According to PBEsol, Rb₄Ge(P₂S₆)₂ [C2/c] has a volume of the conventional unit cell of 2302 Å³ and a number of atoms in the cell of 84.

At the PBEsol level, In₄PAsBiSb [Pm] shows a volume of the conventional unit cell of 250.2 Å³, a number of atoms in the cell of 8 and a volume per atom of 31.28 Å³.

At the PBEsol level, MoCoNi2 [Pmmm] (remark: not the ground state) shows a volume of the conventional unit cell (4 atoms) of 45.93 Å³ and a volume per atom of 11.48 Å³.

At the LDA level, Sc₃GaN₂ [P6₃/mmc] shows a volume of the conventional unit cell of 163.0 Å³, a number of formula units Z of 2 and a volume per atom of 13.58 Å³.

At the PBEsol level, Zr₂CN [P4/mmm] shows a volume of the conventional unit cell of 49.10 Å³ and a number of atoms in the cell of 4.

At the r²SCAN level, Ca₅Ag₂N₄ [P4/ncc] shows a volume of the conventional unit cell (44 atoms) of 833.8 Å³.

According to r²SCAN, Ba₂CdGa₇ [P-4m2] has a volume of the conventional unit cell (10 atoms) of 230.1 Å³.

According to r²SCAN, CaMo₄Ru₄₅Os₆ [P-6m2] has a volume of the conventional unit cell of 773.9 Å³ and a number of atoms in the cell of 56.

At the PBEsol level, MnP-type PtSi shows a volume of the conventional unit cell (8 atoms) of 119.1 Å³.

At the r2SCAN+D3(BJ)-ATM+SOC level, Ta₄GaAlC₂ [P-6m2] shows a volume of the conventional unit cell (8 atoms) of 112.7 Å³.

At the r²SCAN level, Ca₃Pd [Pnma] shows a volume of the conventional unit cell (16 atoms) of 503.8 Å³.

At the r2SCAN+U level, Na₃Cr₂MoO₆ [C2/m] shows a volume of the conventional unit cell of 256.1 Å³ and a number of atoms in the cell of 24.

At the MACE-MPA-0 (machine-learned potential) level, Sc2AuAl3 [R-3m] shows a volume of the conventional unit cell (hexagonal axes, Z = 3) of 324.4 Å³.

At the PBEsol level, InGaB₂As₂P₂ [P1] shows a volume of the conventional unit cell of 140.6 Å³ and a number of formula units Z of 1.

At the r²SCAN level, LiY₂AlO [P4/mmm] shows a volume of the conventional unit cell (5 atoms) of 92.95 Å³.

At the PBEsol level, NbO-type WN shows a volume of the conventional unit cell (Z = 3) of 68.55 Å³.

At the PBEsol level, Sn₄GeSe₅ [I4] shows a volume of the conventional unit cell of 511.3 Å³ and a number of formula units Z of 2.

According to r²SCAN, Mg3N2 [R-3c] has a volume of the conventional unit cell (hexagonal axes) of 358.8 Å³ and a number of atoms in the cell of 30.

According to r2SCAN+rVV10, C₅H₂F₄N₂ [P2₁/c] has a volume of the conventional unit cell of 545.5 Å³, a number of formula units Z of 4 and a volume per atom of 10.49 Å³.

At the r²SCAN level, Th2Au2Cd [P4/mbm] shows a volume of the conventional unit cell (10 atoms) of 255.5 Å³ and a volume per atom of 25.55 Å³.

According to r2SCAN+D3(BJ), V₂CdBr₆ [C2/m] (remark: not the ground state) has a volume of the conventional unit cell of 482.0 Å³ and a number of formula units Z of 2.

According to r²SCAN, Rb2CaSe2O8 [R-3m] has a volume of the conventional unit cell (hexagonal axes, 39 atoms) of 609.9 Å³.

At the r²SCAN level, Ta₂V₃S₈ [C2/m] shows a volume of the conventional unit cell of 473.2 Å³ and a number of atoms in the cell of 26.

At the rVV10 level, W2Zr2S7Se [P3m1] shows a volume of the conventional unit cell (12 atoms) of 251.5 Å³.